ScOsGe (#189), gap: HSE06, wavelength: 365, period: 100, width: 30, height: 150 by PBEsol, with independent particles => n (film, λ = 365 nm) 3.33, film k at 365 nm 3.28